| formula | symmetry | case | method | result |
|---|---|---|---|---|
| A15 SnV3 | - | - | PBE0 | calculated least direct gap 0.96 eV |
| VTa3O8 | Cm | - | r2SCAN+U | highest mode slope 3.9 cm-1/GPa; highest mode Gruneisen parameter 0.62; bulk modulus 141 GPa |
| Ga4Pt2YGd | Amm2 | - | r2SCAN | calculated band gap 0.00 eV |
| Bi2IrCa8 | C2/m | - | r2SCAN | plasma frequency 1.62 eV; rms Fermi velocity 2.88 ×10⁵ m/s; resistivity times mean free path 59.2 ×10⁻¹⁶ Ω m²; lowest plasma frequency 1.29 eV; highest plasma frequency 2.03 eV; resistivity times mean free path along best axis 39.5 ×10⁻¹⁶ Ω m² |
| 1T-VSeS | P3m1 | 1 + 1 superlattice | MS1 | density of states within about 0.4 eV of the Fermi level 0.624 states/eV per atom |
| Am2CmN3 | P-3m1 | - | HSE06 | calculated band gap 0.00 eV |
| GaAl3N4 | C2/m | -3% biaxial strain in the (001) plane, other dimensions held | PBEsol | energy relative to the unstrained cell 34.22 meV/atom; mean in-plane stress, positive in tension -22.70 GPa |
| Al2BiLaO6 | Imm2 | - | HSE06 | electronic permittivity 4.74; refractive index 2.18; birefringence 0.037; reflectance below the gap 0.137; electronic polarisability 14.6 Å³ per formula unit |
| Ga2V3Ti3 | R32 | - | r2SCAN | bulk modulus 124 GPa |
| Pb3Sn2Se2Te3 | R3m | - | MACE-MPA-0 (machine-learned potential) | lowest optical phonon at the zone centre (negative if imaginary) 26.82 cm⁻¹ |
| Ga2Se2S | Cc | holes | r2SCAN + spin-orbit coupling | highest power factor over relaxation time (300 K) 9.6 ×10¹⁰ W/(m K² s); highest power factor over relaxation time (600 K) 22 ×10¹⁰ W/(m K² s); highest power factor over relaxation time (900 K) 29 ×10¹⁰ W/(m K² s) |
| MgCaSrBr6 | P-31c | - | r2SCAN+rVV10 | electron density of states mass 0.34 m_e; effective density of conduction states at 300 K 4.9e+18 per cm³; distance to the next conduction band 0.55 eV; hole mass 2.5 m_e; hole density of states mass 4.8 m_e; effective density of valence states at 300 K 2.7e+20 per cm³ |